Q: What does HSEsol give for MgCd$_8$Zn$_7$Te$_{12}$Se$_4$ (P1)?
A: The magnetic moment is 0.00 μB/formula unit.

Task: estimate the r2SCAN+rVV10 result for MnN (manganese mononitride) (I4/mmm).
Answer: magnetic moment 0.00 μB/formula unit

Task: estimate the r2SCAN meta-GGA result for B$_4$C (tetraboron carbide) (Cmc2$_1$).
Answer: magnetic moment 0.00 μB/formula unit

Task: estimate the r2SCAN meta-GGA result for K$_2$FeCuSb$_2$ (P$\bar{4}$m2).
Answer: magnetic moment 0.00 μB/formula unit